DFT results

| formula | space group | functional | electronic DOS in a window of about ±0.2 eV centered on the Fermi energy [states/eV per atom] |
|---|---|---|---|
| WTa3C4 | #38 | LDA | 0.494 |